Al4GeO8 in C2/m, #12
functional: r2SCAN
cell volume V: 256.9 Å³
number of atoms in the cell: 26

Mn2VTe5 in C2/m
functional: r2SCAN+rVV10
volume of the unit cell (Z = 4): 843.8 Å³